Simulation summary

Formula; Space group; System; Theory; Result
ThLi2N2; P-3m1; temperature: 300, carriers: holes, doping: 19; r2SCAN; "mobility of holes at 300 K by AMSET along the second-best axis 52 cm²/(V s); share of polar phonons in the pure crystal's scattering of holes at 300 K 98 %; mobility with 10¹⁹ holes per cm³ at 300 K by AMSET 48 cm²/(V s); conductivity with 10¹⁹ holes per cm³ at 300 K by AMSET 77 S/cm; peak figure of merit with holes at 300 K for an assumed lattice 0.36; holes' deformation potential 1.7 eV"
Mg2P2Se6; P-31m; temperature: 300, carriers: holes, doping: 19; r2SCAN; "mobility of holes at 300 K by AMSET along the second-best axis 52 cm²/(V s); share of polar phonons in the pure crystal's scattering of holes at 300 K 99 %; rate at which polar phonons scatter holes in the pure crystal at 300 K 54.0 per ps; mobility with 10¹⁹ holes per cm³ at 300 K by AMSET 33 cm²/(V s); conductivity with 10¹⁹ holes per cm³ at 300 K by AMSET 53 S/cm; peak figure of merit with holes at 300 K for an assumed lattice 0.30"